First-principles data

1. Ca$_{2}$EuPbO (space group P4/mmm): r2SCAN+rVV10 density 6.46 g/cm³, energy above competing phases 24 meV/atom, cohesive energy 4.31 eV/atom, states at Fermi level 0.06 per eV per atom
2. ZrSb$_{2}$ (space group P4/nmm), no spin: r²SCAN density 7.53 g/cm³, cohesive energy 4.16 eV/atom, states at Fermi level 0.39 per eV per atom
3. Ca$_{2}$MnOsO$_{6}$ (space group P2$_{1}$/c): r2SCAN+U density 6.15 g/cm³, energy above competing phases -16 meV/atom
4. ReO2 (space group Pbcn), no spin: r²SCAN density 11.66 g/cm³, cohesive energy 6.04 eV/atom, states at Fermi level 0.286 per eV per atom; vs lab value: ReO2 (orthorhombic, Pbcn): density = 11.4 g/cm³
5. Li$_{3}$SmTl$_{4}$ (space group Cmcm): r²SCAN density 8.99 g/cm³, energy above competing phases 22 meV/atom, states at Fermi level 0.40 per eV per atom
6. CsLi$_{2}$CuS$_{2}$ (space group I4/mmm): r2SCAN+rVV10 density 3.42 g/cm³, energy above competing phases 51 meV/atom, cohesive energy 3.53 eV/atom
7. YMoC$_{2}$ (space group Pnma): PBE density 6.65 g/cm³, energy above competing phases 55 meV/atom, cohesive energy 6.83 eV/atom, states at Fermi level 0.38 per eV per atom
8. NaC$_{7}$ (space group Cmmm): r2SCAN+rVV10 density 2.06 g/cm³, cohesive energy 6.85 eV/atom, states at Fermi level 0.24 per eV per atom
9. Ir$_{2}$AgZn$_{2}$B$_{2}$ (space group I4/mmm): r²SCAN density 12.30 g/cm³, energy above competing phases 14 meV/atom, cohesive energy 4.89 eV/atom, states at Fermi level 0.18 per eV per atom
10. K$_{2}$BeCrF$_{6}$ (space group I4/mmm): r2SCAN+U density 3.40 g/cm³, energy above competing phases 119 meV/atom
11. Zr$_{2}$BiSb$_{3}$ (space group P2$_{1}$/m): r²SCAN density 8.36 g/cm³, cohesive energy 4.09 eV/atom, states at Fermi level 0.20 per eV per atom
12. Sb$_{2}$Se$_{3}$ (space group R3m): rev-vdW-DF2 density 5.78 g/cm³, energy above competing phases 21 meV/atom; vs lab value: Sb2Se3 (orthorhombic, Pnma): density = 5.81 g/cm³ (298 K)
13. Cl6HoLi3 (space group P321): r2SCAN+rVV10 density 3.17 g/cm³, energy above competing phases 7 meV/atom
14. ICl (space group P4/mnc), no spin: r2SCAN+D4 density 3.65 g/cm³; vs lab value: ICl (α, P21/c): density = 3.86 g/cm³ (273 K)
15. W2CoNiSi2 (space group Amm2): r²SCAN density 12.44 g/cm³, cohesive energy 6.17 eV/atom, states at Fermi level 0.46 per eV per atom
16. CsSnSbSe$_{3}$ (space group Cm): r2SCAN+rVV10 density 4.86 g/cm³, cohesive energy 3.21 eV/atom
17. NbNi$_{8}$Te$_{2}$ (space group P$\bar{3}$): r2SCAN+rVV10 density 7.93 g/cm³, energy above competing phases 205 meV/atom, cohesive energy 4.62 eV/atom, states at Fermi level 0.84 per eV per atom
18. MgCdSi2P4 (space group Pc): r²SCAN density 3.11 g/cm³, energy above competing phases 2 meV/atom, cohesive energy 3.61 eV/atom
19. FeSbO$_{4}$ (space group P$\bar{4}$2$_{1}$m): r2SCAN+U density 6.03 g/cm³, energy above competing phases -81 meV/atom; vs lab value: FeSbO4 (rutile, P42/mnm): density = 6 g/cm³ (powder)
20. K2CdTe2 (space group Ibam): PBE density 3.73 g/cm³, energy above competing phases -27 meV/atom, cohesive energy 2.34 eV/atom
21. PdPt$_{3}$S$_{4}$ (space group P4$_{2}$/m): r2SCAN+rVV10 density 9.94 g/cm³, energy above competing phases 12 meV/atom, cohesive energy 4.88 eV/atom
22. NaTiF$_{4}$ (space group Fdd2): r2SCAN+U density 3.10 g/cm³, energy above competing phases 39 meV/atom
23. ZnMoO$_{4}$ (space group P6$_{3}$mc): PBE density 2.38 g/cm³, energy above competing phases -39 meV/atom, cohesive energy 5.17 eV/atom; vs lab value: ZnMoO4 (P-1): density = 4.34 g/cm³
24. WAl3 (space group I4/mmm): r²SCAN density 7.37 g/cm³, energy above competing phases 77 meV/atom, cohesive energy 4.81 eV/atom, states at Fermi level 0.60 per eV per atom